PbTi2O5 (Pmmn)
functional: DFT (PBEsol)
unit cell volume (Z = 2): 219.6 Å³

Ti2Nb2C3 (C2/m)
functional: DFT (r2SCAN)
unit cell volume: 168.7 Å³
number of formula units Z: 2

Hf3Nb4 (Fmm2)
functional: DFT (PBE)
cell volume V (Z = 4): 553.7 Å³

GeSb2SeTe3 (R3m)
functional: rVV10
cell volume (hexagonal axes): 654.9 Å³
number of atoms in the cell: 21

Hf2Ti3N4 (P-3m1)
functional: r2SCAN+SOC
volume of the unit cell (9 atoms): 103.1 Å³
volume per atom: 11.46 Å³

Sr2Nb2O7 (strontium pyroniobate) (P-1)
functional: DFT (r2SCAN)
cell volume V: 654.7 Å³
number of atoms in the cell: 44

InAl3N4 (Pm)
functional: DFT (PBEsol)
unit cell volume: 92.89 Å³
number of atoms in the cell: 8
volume per atom: 11.61 Å³

BaCaZn4As4 (Cmmm)
functional: DFT (PBEsol)
volume of the conventional unit cell (20 atoms): 423.9 Å³

AlB2PAs2 (Imm2)
functional: DFT (PBEsol)
volume of the unit cell: 188.0 Å³
number of formula units Z: 2

Ca2RhIrSi2 (Ibam)
functional: DFT (r2SCAN)
unit cell volume (Z = 4): 470.2 Å³

Sr2HfSe4 (Pbam)
functional: DFT (r2SCAN)
volume of the conventional unit cell: 397.0 Å³
number of formula units Z: 2

Ta3Mo3Ge2Si (P-62m)
functional: HSE12s
volume of the conventional unit cell: 138.8 Å³
number of formula units Z: 1

Y2PdAu3Zn10 (Cm)
functional: PET-MAD-S 1.6 (machine-learned potential)
cell volume: 559.9 Å³
number of atoms in the cell: 32

Mg31VO32 (Pm-3m)
functional: r2SCAN0
cell volume V (64 atoms): 584.3 Å³
volume per atom: 9.130 Å³

Sr2MnOsO6 (P4/mnc)
functional: r2SCAN+rVV10
conventional cell volume: 240.0 Å³
number of formula units Z: 2

AgAs (P-3m1)
functional: rMS-RPBEl
cell volume V: 87.70 Å³
number of formula units Z: 2